| Compound | Space group | System | Theory | Result |
|---|---|---|---|---|
| tetragonal Pt5SiBi | P4/mmm | - | r²SCAN | mean Bader charge (Pt) -0.54 e; mean Bader charge (Si) 1.72 e; mean Bader charge (Bi) 1.00 e |
| Y3CuGeSe7 | P63 | - | r²SCAN | Frohlich coupling (hole) 1.3; Frohlich coupling (electron) 0.95 |
| rhombohedral Sr2FeCuO6 | R-3 | - | GGA-PBEsol | computed band gap 0.0 eV |
| half-Heusler VFeSb | - | +0.5% [001] uniaxial strain | r²SCAN | energy relative to the unstrained cell 0.308 meV/atom; uniaxial stress, positive in tension 1.274 GPa |